{"formula": "rhombohedral MgZnSeS", "sg": "R3m", "case": "substitutional Al impurity at the Mg site", "xc": "DD-RSH-CAM", "transition level above valence band (+1/0) [eV]": 3.82, "transition level below conduction band (+1/0) [eV]": 0.04}
{"formula": "triclinic BaAl₂(P₂O₇)₂", "sg": "P1̄", "case": "substitutional N impurity at the O site, 2i site at (0.32, 0.37, 0.24)", "xc": "HSE06", "transition level above valence band (+3/+2) [eV]": 0.06, "transition level below conduction band (+3/+2) [eV]": 7.41, "transition level above valence band (+2/+1) [eV]": 0.48, "transition level below conduction band (+2/+1) [eV]": 7.00, "transition level above valence band (+1/0) [eV]": 1.03, "transition level below conduction band (+1/0) [eV]": 6.44}
{"formula": "marcasite-type FeSe₂", "case": "substitutional I impurity at the Se site", "xc": "r2SCAN with HSE06 band edges", "transition level above valence band (+1/0) [eV]": 1.57, "transition level below conduction band (+1/0) [eV]": 0.02}
{"formula": "LiNbO3-type ZnSnO3", "sg": "R3c", "case": "interstitial O", "xc": "r2SCAN with HSE06 band edges", "transition level above valence band (+2/+1) [eV]": 0.58, "transition level below conduction band (+2/+1) [eV]": 2.56, "transition level above valence band (+1/0) [eV]": 1.35, "transition level below conduction band (+1/0) [eV]": 1.79, "transition level above valence band (0/-2) [eV]": 2.66, "transition level below conduction band (0/-2) [eV]": 0.48}
{"formula": "Si₃₃.₃₃O₆₆.₆₇ glass", "case": "substitutional Cd impurity at the Si site, mean of the individual site values", "xc": "r2SCAN", "remark": "the same calculation in HSE06 failed its lab check; a learned potential made the glass", "transition level above valence band (0/-1) [eV]": 2.32, "transition level above valence band (-1/-2) [eV]": 3.19}
{"formula": "magnesite (MgCO₃)", "case": "substitutional F impurity at the O site", "xc": "r2SCAN with HSE06 band edges", "transition level above valence band (+1/0) [eV]": 4.00, "transition level below conduction band (+1/0) [eV]": 3.16, "transition level above valence band (0/-1) [eV]": 5.17, "transition level below conduction band (0/-1) [eV]": 1.99}
{"formula": "triclinic Pb₆B₁₀O₂₁", "sg": "P1̄", "case": "interstitial O", "xc": "DD-RSH-CAM", "transition level above valence band (+2/0) [eV]": 1.04, "transition level below conduction band (+2/0) [eV]": 4.48, "transition level above valence band (0/-1) [eV]": 2.36, "transition level below conduction band (0/-1) [eV]": 3.16, "transition level above valence band (-1/-2) [eV]": 2.75, "transition level below conduction band (-1/-2) [eV]": 2.76}
{"formula": "monoclinic ZnWO₄", "case": "substitutional Cr impurity at the Zn site", "xc": "HSE06", "transition level above valence band (0/-1) [eV]": 4.33, "transition level below conduction band (0/-1) [eV]": 0.05}
{"formula": "monoclinic BaTe₂F₁₀", "sg": "C2/c", "case": "H interstitial defect", "xc": "r2SCAN+rVV10 with HSE06 band edges", "transition level above valence band (+1/-1) [eV]": 3.91, "transition level below conduction band (+1/-1) [eV]": 2.65}
{"formula": "Cu2GaAlSe2S2", "sg": "C2", "case": "Mg on Ga's site", "xc": "HSE06", "transition level above valence band (0/-1) [eV]": 0.10, "transition level below conduction band (0/-1) [eV]": 2.07}
{"formula": "BaPdS2", "sg": "Cmcm", "case": "Pd on Ba's site", "xc": "r2SCAN+rVV10 with HSE06 band edges", "transition level above valence band (0/-2) [eV]": 1.19, "transition level below conduction band (0/-2) [eV]": 0.01}
{"formula": "β-Si₃N₄", "case": "complex of a substitutional Hf impurity at the Si site and a substitutional P impurity at the Si site", "xc": "PBE0", "remark": "some electrons of Hf_Si–P_Si(-5) may be the host's own; Hf_Si–P_Si(-5) may not be converged", "transition level above valence band (-3/-5) [eV]": 5.73}
{"formula": "c-In₂O₃", "case": "complex of a substitutional Ga impurity at the In site and interstitial O", "xc": "PBE0", "remark": "Ga_In–O_i(-2) is lower with its parts further apart; at or just beyond a band edge in HSE06", "transition level above valence band (0/-2) [eV]": 3.18, "transition level below conduction band (0/-2) [eV]": 0.12}
{"formula": "wurtzite InN", "case": "substitutional Ce impurity at the In site", "xc": "HSE06", "remark": "further charges may be stable", "transition level above valence band (+1/0) [eV]": 0.67, "transition level below conduction band (+1/0) [eV]": 0.00}
{"formula": "tetragonal HfSiO₄", "sg": "I4₁/amd", "case": "complex of an O-site vacancy and a H interstitial defect", "xc": "PBE0", "transition level above valence band (-1/-2) [eV]": 6.43, "transition level above valence band (-2/-3) [eV]": 6.92}
{"formula": "rhombohedral CdIn₄As₄Se", "sg": "R3m", "case": "H interstitial defect", "xc": "r2SCAN+rVV10 with HSE06 band edges", "transition level above valence band (+1/0) [eV]": 0.43, "transition level below conduction band (+1/0) [eV]": 0.01}
{"formula": "monoclinic Mg₂Cd₂Te₃Se", "sg": "C2", "case": "Mg-site vacancy", "xc": "r2SCAN+rVV10 with HSE06 band edges", "remark": "further charges may be stable", "transition level above valence band (+2/0) [eV]": 0.42, "transition level below conduction band (+2/0) [eV]": 1.90, "transition level above valence band (-1/-2) [eV]": 1.22, "transition level below conduction band (-1/-2) [eV]": 1.10}
{"formula": "monoclinic CsCdAsSe₃", "sg": "P2₁/c", "case": "substitutional Sn impurity at the As site", "xc": "HSE06", "transition level above valence band (+1/0) [eV]": 0.85, "transition level below conduction band (+1/0) [eV]": 1.98, "transition level above valence band (0/-1) [eV]": 1.14, "transition level below conduction band (0/-1) [eV]": 1.69}
{"formula": "MgZnSn2As4", "sg": "I-4", "case": "As vacancy", "xc": "r2SCAN+rVV10 with HSE06 band edges", "transition level above valence band (+1/0) [eV]": 0.30, "transition level below conduction band (+1/0) [eV]": 0.67, "transition level above valence band (0/-1) [eV]": 0.56, "transition level below conduction band (0/-1) [eV]": 0.41}
{"formula": "w-AlN", "case": "complex of a substitutional S impurity at the N site and interstitial N", "xc": "PBE0", "remark": "the host may rearrange around S_N–N_i(-2)", "transition level above valence band (0/-2) [eV]": 4.91}
{"formula": "monoclinic Tl₃BSe₃", "sg": "P2₁/m", "case": "substitutional F impurity at the Se site, Wyckoff position 4f (0.25, 0.58, 0.17)", "xc": "HSE06", "transition level above valence band (+1/0) [eV]": 1.23, "transition level below conduction band (+1/0) [eV]": 0.00}
{"formula": "orthorhombic Ca₃InP₃", "sg": "Pnma", "case": "In on the P site, Wyckoff position 4c at (0.05, 0.25, 0.37)", "xc": "DD-RSH-CAM", "remark": "further charges may be stable", "transition level above valence band (0/-1) [eV]": 0.76, "transition level below conduction band (0/-1) [eV]": 1.06, "transition level above valence band (-1/-2) [eV]": 1.55, "transition level below conduction band (-1/-2) [eV]": 0.27}
{"formula": "triclinic Ca₂TiSnSi₂O₁₀", "sg": "P1̄", "case": "Si-site vacancy", "xc": "HSE06", "remark": "further charges may be stable", "transition level above valence band (-1/-4) [eV]": 2.78, "transition level below conduction band (-1/-4) [eV]": 2.27}
{"formula": "wurtzite GaN", "sg": "P63mc", "case": "Al on Ga's site next to Li on Ga's site", "xc": "HSE06", "transition level above valence band (+1/0) [eV]": 0.04, "transition level below conduction band (+1/0) [eV]": 3.16, "transition level above valence band (0/-1) [eV]": 0.60, "transition level below conduction band (0/-1) [eV]": 2.60, "transition level above valence band (-1/-2) [eV]": 1.16, "transition level below conduction band (-1/-2) [eV]": 2.03}